Computed values

Calculations on a Cl_{O} center in K₆Si₂O₇ in P2₁/c, no. 14 (site 4e at 0.43 0.66 0.63, in the growth that favours it most) with r2SCAN with HSE06 band edges yield a formation energy with Fermi level at valence band top (charge 0) of 2.98 eV and a formation energy with Fermi level at valence band top (charge -1) of 7.37 eV.
Calculations on an As_{Si} center in chalcopyrite magnesium silicon arsenide (in the growth that favours it most) with r2SCAN with HSE06 band edges yield a formation energy with Fermi level at valence band top (charge +1) of 0.10 eV, a formation energy with Fermi level at valence band top (charge 0) of 1.29 eV, a formation energy with Fermi level at valence band top (charge -1) of 2.91 eV and a formation energy with Fermi level at valence band top (charge -2) of 5.14 eV.
With r2SCAN with HSE06 band edges, we obtain for a Mg_{Ga} center in GaIn₇O₁₂ in C2/c, no. 15 (in the growth that favours it most) a formation energy with Fermi level at valence band top (charge +1) of 1.94 eV, a formation energy with Fermi level at valence band top (charge 0) of 1.94 eV and a formation energy with Fermi level at valence band top (charge -1) of 2.81 eV.
With r2SCAN with HSE06 band edges, we obtain for an Inᵢ center in InLaS₃ in Pnma, no. 62 (in the growth that favours it most) (remark: further charges may be stable) a formation energy with Fermi level at valence band top (charge +3) of -0.23 eV and a formation energy with Fermi level at valence band top (charge +1) of 1.99 eV.
Calculations on a Cl_{O} center in tetragonal β-bismuth sesquioxide (site 8e at 0.18 0.21 0.55, in the growth that favours it most) with r2SCAN with HSE06 band edges yield a formation energy with Fermi level at valence band top (charge +1) of -1.17 eV and a formation energy with Fermi level at valence band top (charge 0) of 1.50 eV.
With r2SCAN with HSE06 band edges, we obtain for a Zr_{Er} center in CuErS₂ in Pnma, no. 62 (in the growth that favours it most) (remark: further charges may be stable) a formation energy with Fermi level at valence band top (charge +1) of -0.86 eV, a formation energy with Fermi level at valence band top (charge 0) of 0.95 eV, a formation energy with Fermi level at valence band top (charge -1) of 3.62 eV, a formation energy with Fermi level at valence band top (charge -2) of 6.43 eV and a formation energy with Fermi level at valence band top (charge -3) of 9.57 eV.
Calculations on a Li_{Ca} center in CaBa₂TeO₆ in Fm3̄m, no. 225 (in the growth that favours it most) with r2SCAN with HSE06 band edges (remark: further charges may be stable) yield a formation energy with Fermi level at valence band top (charge +1) of 1.17 eV, a formation energy with Fermi level at valence band top (charge 0) of 0.95 eV and a formation energy with Fermi level at valence band top (charge -1) of 1.76 eV.
Calculations on a Va_{S} center in zinc gallium sulfide (ZnGa₂S₄) in P4̄2m, no. 111 (in the growth that favours it most) with r2SCAN with HSE06 band edges yield a formation energy with Fermi level at valence band top (charge +2) of -0.51 eV, a formation energy with Fermi level at valence band top (charge +1) of 1.00 eV, a formation energy with Fermi level at valence band top (charge 0) of 1.88 eV, a formation energy with Fermi level at valence band top (charge -1) of 4.57 eV and a formation energy with Fermi level at valence band top (charge -2) of 7.29 eV.
With r2SCAN with HSE06 band edges, we obtain for a Va_{Dy} center in DyLi₃Sb₂ in P3̄m1, no. 164 (in the growth that favours it most) (remark: further charges may be stable) a formation energy with Fermi level at valence band top (charge 0) of 1.22 eV, a formation energy with Fermi level at valence band top (charge -1) of 1.23 eV, a formation energy with Fermi level at valence band top (charge -2) of 1.25 eV and a formation energy with Fermi level at valence band top (charge -3) of 1.29 eV.
With r2SCAN with HSE06 band edges, we obtain for a Hᵢ center in Zn₂SrAs₂ in P3̄m1, no. 164 (in the growth that favours it most) a formation energy with Fermi level at valence band top (charge +1) of 1.30 eV, a formation energy with Fermi level at valence band top (charge 0) of 2.06 eV and a formation energy with Fermi level at valence band top (charge -1) of 2.13 eV.
With r2SCAN with HSE06 band edges, we obtain for interstitial H in chalcopyrite InGaP2 in I-42d (in the growth that favours it most) a formation energy with Fermi level at valence band top (charge +1) of 0.93 eV and a formation energy with Fermi level at valence band top (charge -1) of 3.52 eV.
With r2SCAN with HSE06 band edges, we obtain for an O_{P} center in chalcopyrite cadmium germanium diphosphide (in the growth that favours it most) a formation energy with Fermi level at valence band top (charge +1) of 1.20 eV, a formation energy with Fermi level at valence band top (charge 0) of 2.01 eV and a formation energy with Fermi level at valence band top (charge -1) of 2.87 eV.
Calculations on a F_{Te} center in In₂TeSe₂ in I4₁md, no. 109 (in the growth that favours it most) with r2SCAN+rVV10 with HSE06 band edges yield a formation energy with Fermi level at valence band top (charge +1) of 0.43 eV, a formation energy with Fermi level at valence band top (charge 0) of 1.77 eV, a formation energy with Fermi level at valence band top (charge -1) of 2.67 eV, a formation energy with Fermi level at valence band top (charge -2) of 5.05 eV and a formation energy with Fermi level at valence band top (charge -3) of 7.48 eV.
Calculations on a Liᵢ center in scandium sesquiselenide (Sc₂Se₃) in C2/m, no. 12 (in the growth that favours it most) with r2SCAN with HSE06 band edges yield a formation energy with Fermi level at valence band top (charge +1) of -1.43 eV and a formation energy with Fermi level at valence band top (charge 0) of -0.04 eV.
With r2SCAN+rVV10 with HSE06 band edges, we obtain for a Va_{Se} center in DyPSe₃S in P1̄, no. 2 (site 2i at 0.07 0.04 0.73, in the growth that favours it most) (remark: further charges may be stable) a formation energy with Fermi level at valence band top (charge +2) of 0.55 eV, a formation energy with Fermi level at valence band top (charge +1) of 0.64 eV and a formation energy with Fermi level at valence band top (charge 0) of 1.11 eV.
With r2SCAN with HSE06 band edges, we obtain for a Hᵢ center in HfCu₂Te₂Se in C2/m, no. 12 (in the growth that favours it most) a formation energy with Fermi level at valence band top (charge +1) of 1.75 eV, a formation energy with Fermi level at valence band top (charge 0) of 1.94 eV and a formation energy with Fermi level at valence band top (charge -1) of 2.32 eV.